DFT results

MnIrBr6 (space group P-31m) / HSE06 hybrid DFT / calculated Eg (one spin channel) 3.14 eV
CaNb2F11 (space group Ibam, orthorhombic) / HSE06 hybrid DFT / calculated Eg (one spin channel) 7.08 eV
Li4U3NpS8 (space group R-3m) / HSE06 hybrid DFT / calculated Eg (one spin channel) 3.45 eV
CsPtNpO6 (space group Imma, orthorhombic) / HSE06 hybrid DFT / calculated Eg (one spin channel) 1.47 eV
Ag2RhCl6 (space group R-3, rhombohedral) / HSE06 hybrid DFT / calculated Eg (one spin channel) 3.15 eV
MnGaSe3 (space group Cmc2_1, orthorhombic) / HSE06 hybrid DFT / calculated Eg (one spin channel) 2.28 eV